DFT results

| Formula | Symmetry | System | Method | Remark | Result |
|---|---|---|---|---|---|
| Pm-3n Mo3Si(110) on Fm-3m Na2Se(110) | - | - | r²SCAN+rVV10 with HSE06 band edges | this method failed a lab check: a barrier's change between two metals on one substrate | n-type Schottky barrier 0.218 eV; p-type Schottky barrier 2.73 eV |
| AcPmNa₂Te₄ | P2/m, no. 10 | - | r²SCAN+rVV10 shifted to the HSE06 gap | 4f levels left out | calculated absorption onset energy minus bandgap 0.70 eV; optical absorption edge at 10 μm⁻¹ (direct transitions only) 2.81 eV; coefficient of direct absorption for 589 nm light 0.057 per μm; theoretical maximum power conversion efficiency of a 0.5 μm thick solar cell from direct absorption 8.3 % |
| BaMn(BO3)2 | R-3 | - | r²SCAN+U | - | maximum local spin magnetic moment μ_spin within a sphere 2.65 Bohr magnetons |
| Bi₂ScSbS₆ | P1, no. 1 | +2.4% uniaxial deformation along [001] | r2SCAN | - | static dielectric constant ε_0 29 |
| Mg₁₂Ca | I4/mmm, no. 139 | - | r2SCAN | - | imaginary part of the interband dielectric function at 3 eV 3.2; imaginary part of the interband dielectric function at 5 eV 0.88 |
| AuBiK₂Cl₆ | P1, no. 1 | - | r²SCAN+rVV10 | - | splitting of the top two valence bands 0.30 eV |
| brownmillerite barium indate | - | - | a search for surface states (r²SCAN) | may differ on a face or cut of like energy | calculated extent of unoccupied surface states into the band gap 0.09 eV; calculated in-gap extent of occupied surface states above the bulk VBM 0.00 eV; calculated energy range of the band gap covered by surface states 0.09 eV |
| SrAl₂O₄ (strontium aluminate) | P6₃, no. 173 | P-on-O substitution (site 2 of 4), substitution level 1/24 | HSE06 | - | calculated E_LUMO − E_HOMO 2.229 eV; net spin magnetisation per cell 1 Bohr magnetons; maximum spin magnetic moment on a single atom 0.422 Bohr magnetons |